First-principles data

r²SCAN predicts that W2RuNi [I4/mmm] has a resistivity at 300 K of 10.5 μΩ cm.
r2SCAN+rVV10 gives TiN (100) (Fm-3m) grown on BaZnO2 (01-12) (P3_121) (remark: this method failed a lab check: work of separation) a work of separation of 1.27 J/m².
r²SCAN gives Sr3Ca4 [Immm] a states at the Fermi level per eV per atom of its element (Sr 4d) of 0.98 and a states at the Fermi level per eV per atom of its element (Ca 3d) of 0.64.
HISS gives KCuO [I4/mmm] a calculated smallest direct gap of 3.471 eV.
r²SCAN predicts that LiY2IrO6 [P21/c] has a mean Bader charge (Li) of 0.90 e, a mean Bader charge (Y) of 2.25 e, a mean Bader charge (Ir) of 1.95 e and a mean Bader charge (O) of -1.23 e.
r²SCAN gives ScZr2N2 [Immm] a mean interband ε2 from 800 to 2500 nm of 21.
HSE gives the (001) surface of MgAgCl3 [P21/m] (17.7 Å film) a calculated smallest direct gap of 3.977 eV.
r²SCAN gives Cs3PO4 [P213] a density of 4.67 g/cm³ and a cohesive energy of 4.43 eV/atom.
r2SCAN+rVV10 gives the (100) Ge5Te4S surface [Imm2] (Ge5Te4S termination above Ge5Te4S) a surface energy of 0.46 J/m².
r²SCAN gives ThHf6ZrO16 [P-42m] a density of 7.76 g/cm³, an energy above competing phases of 90 meV/atom and a cohesive energy of 7.72 eV/atom.
r2SCAN+rVV10 predicts that BaSr2Ir [Cmcm] has an interband ε2 (0.5 eV) of 26, an interband ε2 (0.75 eV) of 21, an interband ε2 (1 eV) of 20, an interband ε2 (1.25 eV) of 16, an interband ε2 (1.5 eV) of 15 and an interband ε2 (2 eV) of 13.
r²SCAN gives CaScZn10 [Pmmm] a reflectance (450 nm) of 59 %, a reflectance (550 nm) of 55 %, a reflectance (633 nm) of 55 % and a reflectance (650 nm) of 54 %.
r2SCAN+rVV10 predicts that C8H12Br2O4 [P2_1/c] has an electrons per atom (filled shells, Br 4p) of 5.1 and a band centre from the valence band top (filled shells, Br 4p) of -1.08 eV.
r²SCAN predicts that Y2Cu7 [R-3m] has a volume of 15.2 Å³ per atom.
r²SCAN predicts that K2CaThF8 [I-4m2] has a mean Bader charge (K) of 0.89 e, a mean Bader charge (Ca) of 1.72 e, a mean Bader charge (Th) of 3.01 e and a mean Bader charge (F) of -0.81 e.
HSE predicts that a neutral silver-site vacancy in Rb2AgBr3Cl [Amm2] (supercell of 28 atoms) has a density of states within about 0.4 eV of the Fermi level of 0.329 states/eV per atom.